According to r2SCAN+rVV10, Ba2GaTiTe5 [Cmc21] has a magnetization M of 0.0 Bohr magnetons per atom.
At the r2SCAN meta-GGA level, hexagonal antiperovskite NaBa3N (remark: the magnetic order is undecided) shows a magnetization M of 0.1 Bohr magnetons per atom.
According to r2SCAN+U, Li2Cr3WO8 [Cc] has a magnetization M of 0.3 Bohr magnetons per atom.
According to r2SCAN meta-GGA, monoclinic Nb1 O4 Ti1 [P21/c, no. 14] has a magnetization M of 0.2 Bohr magnetons per atom.
According to r2SCAN+rVV10, hexagonal cadmium sulfide has a magnetization M of 0.0 Bohr magnetons per atom.
According to r2SCAN+rVV10, monoclinic P3 Sr1 [C2/m, no. 12] has a magnetization M of 0.0 Bohr magnetons per atom.
At the r2SCAN meta-GGA level, tetragonal In4 Ti5 Zn1 [P4/mmm, no. 123] shows a magnetization M of 0.1 Bohr magnetons per atom.
At the r2SCAN meta-GGA level, Bi2Se2S [Pnma] shows a magnetization M of 0.0 Bohr magnetons per atom.
At the HSE06 hybrid DFT level, NaScSi2O6 [C2/c] shows a magnetization M of 0.0 Bohr magnetons per atom.
According to r2SCAN+rVV10, monoclinic Ni2 S3 Ti1 [P21/m, no. 11] has a magnetization M of 0.0 Bohr magnetons per atom.
At the HSE06 hybrid DFT level, trigonal Cl6 Cs1 In1 V1 [P312, no. 149] (remark: not the ground state) shows a magnetization M of 0.3 Bohr magnetons per atom.
According to r2SCAN+rVV10, monoclinic Nb2 O6 Y1 [C2/m, no. 12] has a magnetization M of 0.0 Bohr magnetons per atom.
According to r2SCAN meta-GGA, tetragonal As9 Nb11 O50 [P-4, no. 81] has a magnetization M of 0.0 Bohr magnetons per atom.
According to r2SCAN meta-GGA, monoclinic Co1 Rh2 [Cm, no. 8] has a magnetization M of 1.1 Bohr magnetons per atom.
According to r2SCAN meta-GGA, tetragonal Co2 Ir1 V1 [P4/mmm, no. 123] has a magnetization M of 0.4 Bohr magnetons per atom.
At the HSE06+D3(BJ) level, trigonal Hf2 S4 Se2 V1 [P3m1, no. 156] (on the lattice of Mo2VS4Se2) shows a magnetization M of 0.1 Bohr magnetons per atom.
At the PBEsol+U level, a sheet of CrOCl (+1% uniaxial strain in its plane, at right angles to a shortest lattice vector, other dimensions held) shows a magnetization M of 1.0 Bohr magnetons per atom.
According to r2SCAN meta-GGA, orthorhombic Sb1 Ti1 V2 [Ama2, no. 40] has a magnetization M of 0.0 Bohr magnetons per atom.
At the rVV10 level, trigonal Mo1 Se3 Te1 V1 [P3m1, no. 156] shows a magnetization M of 0.2 Bohr magnetons per atom.
At the r2SCAN+U+rVV10 level, monoclinic Br1 Cl4 Ga1 Mn1 [C2/m, no. 12] shows a magnetization M of 0.0 Bohr magnetons per atom.
According to PBE0, Pb2(VO)3(SeO3)5 [Pnma] (remark: in its own antiferromagnetic order) has a magnetization M of 0.0 Bohr magnetons per atom.
At the DFT-LDA level, tetragonal Fe2 Mn1 Ni1 [I4/mmm, no. 139] (remark: doubtful) shows a magnetization M of 0.5 Bohr magnetons per atom.
At the r2SCAN meta-GGA level, rhombohedral Co8 Ge3 Mn4 Si1 [R-3m, no. 166] shows a magnetization M of 1.3 Bohr magnetons per atom.
According to r2SCAN meta-GGA, tetragonal Sn1 Ta8 [I4/mmm, no. 139] has a magnetization M of 0.0 Bohr magnetons per atom.
At the r2SCAN+U level, rhombohedral Cr1 F6 Mg1 [R-3, no. 148] shows a magnetization M of 0.2 Bohr magnetons per atom.
According to r2SCAN+U, alpha-NaCuPO4 has a magnetization M of 0.0 Bohr magnetons per atom.
According to r2SCAN meta-GGA, monoclinic Ag5 F8 Rb1 [C2/m, no. 12] has a magnetization M of 0.1 Bohr magnetons per atom.
According to r2SCAN+rVV10, TaPd2Ni [P4/mmm] (-1.2% biaxial strain in the (001) plane) has a magnetization M of 0.2 Bohr magnetons per atom.
According to r2SCAN meta-GGA, trigonal Al1 F9 Li2 Na3 [P-3m1, no. 164] has a magnetization M of 0.1 Bohr magnetons per atom.
At the r2SCAN meta-GGA level, tetragonal Cr1 Cu1 O6 Te1 [P42nm, no. 102] shows a magnetization M of 0.1 Bohr magnetons per atom.
At the r2SCAN meta-GGA level, tetragonal Hf2 Mo1 Si2 [P4/mbm, no. 127] shows a magnetization M of 0.0 Bohr magnetons per atom.
According to r2SCAN meta-GGA, Re3CoOs [Amm2] has a magnetization M of 0.0 Bohr magnetons per atom.